Formula	Symmetry	Method	Remark	Result
KHoS₂	R-3m, #166	HSEsol	not the ground state	total spin moment 4.0 μB per formula unit
MgBe₃O₄	Cmc2₁, #36	HSE06 hybrid DFT	-	magnetic moment 0.00 μB/formula unit
AgCo₄NiGa₂	R-3m, #166	r2SCAN meta-GGA	another spin order may be lower	total spin moment 5.84 μB/formula unit
Mn₂NiSn	Ama2, #40	DFT (PBE)	another spin order may be lower	net moment per formula unit 4.74 μB